Computed values

At the r²SCAN+SOC level, free holes in Bi1 Ca1 O3 (R3) (remark: The undoped crystal's own electrons and holes change the coefficient by 10 μV/K or more up to 10¹⁹ per cm³ at 900 K, and the second set's often at heavier doping and lower temperature too. Those values hang on the gap, and on giving electrons and holes the same relaxation time. r2SCAN usually makes a gap too narrow. HSE06 gives these bands a gap of 1.66 eV) shows a maximum PF/τ at 300 K of 27 ×10¹⁰ W/(m K² s), a maximum PF/τ at 600 K of 38 ×10¹⁰ W/(m K² s) and a maximum PF/τ at 900 K of 41 ×10¹⁰ W/(m K² s).
According to HSE06+SOC, electrons in Sr3ZnSb2O9 (P-3m1) has a maximum PF/τ at 300 K of 2.1 ×10¹⁰ W/(m K² s), a maximum PF/τ at 600 K of 5.7 ×10¹⁰ W/(m K² s) and a maximum PF/τ at 900 K of 10 ×10¹⁰ W/(m K² s).
At the HSE06+SOC level, electron transport in RbVO2(SO4)·3H2O (P2_1) (remark: The electrons are so heavy that they may hop rather than move in bands, which the calculation assumes) shows a maximum PF/τ at 300 K of 13 ×10¹⁰ W/(m K² s), a maximum PF/τ at 600 K of 16 ×10¹⁰ W/(m K² s) and a maximum PF/τ at 900 K of 15 ×10¹⁰ W/(m K² s).
At the r²SCAN+SOC level, electron transport in monoclinic copper germanium sulfide (Cc) (remark: The undoped crystal's own electrons and holes change the coefficient by 10 μV/K or more up to 10¹⁸ per cm³ at 600 K and up to 10¹⁹ at 900 K, and the second set's often at heavier doping and lower temperature too. Those values hang on the gap, and on giving electrons and holes the same relaxation time. r2SCAN usually makes a gap too narrow. HSE06 gives these bands a gap of 1.20 eV) shows a maximum PF/τ at 300 K of 7.3 ×10¹⁰ W/(m K² s), a maximum PF/τ at 600 K of 19 ×10¹⁰ W/(m K² s) and a maximum PF/τ at 900 K of 29 ×10¹⁰ W/(m K² s).
At the HSE06+SOC level, free holes in Ba1 O5 Pd1 Y2 (P4/mbm) shows a maximum PF/τ at 300 K of 28 ×10¹⁰ W/(m K² s), a maximum PF/τ at 600 K of 49 ×10¹⁰ W/(m K² s) and a maximum PF/τ at 900 K of 55 ×10¹⁰ W/(m K² s).
At the r²SCAN+SOC level, free holes in Ge2 La1 Li1 (Pnma) (remark: The undoped crystal's own electrons and holes change the coefficient by 10 μV/K or more up to 10²¹ per cm³ at 300 K, up to 10²¹ at 600 K and up to 10²¹ at 900 K, and the second set's often at heavier doping and lower temperature too. Those values, of which some even have their sign reversed, hang on the overlap, and on giving electrons and holes the same relaxation time. r2SCAN can close a real gap. HSE06 gives these bands no gap) shows a maximum PF/τ at 300 K of 0.50 ×10¹⁰ W/(m K² s) and a maximum PF/τ at 600 K of 0.21 ×10¹⁰ W/(m K² s).
According to HSE06+SOC, free holes in zinc diphosphide (Pna2_1) has a largest ratio of power factor to scattering time at 300 K with a thermopower of at least 100 μV/K in magnitude of 27 ×10¹⁰ W/(m K² s).
According to HSE06+SOC, electrons in PdGeSeS2 (C2/m) has a largest ratio of power factor to scattering time at 300 K with a thermopower of at least 100 μV/K in magnitude of 7.8 ×10¹⁰ W/(m K² s) and a largest ratio of power factor to scattering time at 600 K with a thermopower of at least 100 μV/K in magnitude of 33 ×10¹⁰ W/(m K² s).
At the HSE06+SOC level, holes in Zn4Se3S (P-43m) shows a maximum PF/τ at 300 K of 7.2 ×10¹⁰ W/(m K² s), a maximum PF/τ at 600 K of 28 ×10¹⁰ W/(m K² s) and a maximum PF/τ at 900 K of 58 ×10¹⁰ W/(m K² s).
At the HSE06+SOC level, electron transport in As1 Ca1 O5 Sc1 (C2/c) shows a maximum PF/τ at 300 K of 2.9 ×10¹⁰ W/(m K² s), a maximum PF/τ at 600 K of 7.8 ×10¹⁰ W/(m K² s) and a maximum PF/τ at 900 K of 14 ×10¹⁰ W/(m K² s).
According to HSE06+SOC, electron transport in Ga2 Se5 (C2/m) has a maximum PF/τ at 300 K of 6.5 ×10¹⁰ W/(m K² s), a maximum PF/τ at 600 K of 21 ×10¹⁰ W/(m K² s) and a maximum PF/τ at 900 K of 35 ×10¹⁰ W/(m K² s).
According to HSE06+SOC, electron transport in Hg1 Mg1 P4 Sn2 (I-4) has a maximum PF/τ at 300 K of 2.6 ×10¹⁰ W/(m K² s), a maximum PF/τ at 600 K of 10 ×10¹⁰ W/(m K² s) and a maximum PF/τ at 900 K of 23 ×10¹⁰ W/(m K² s).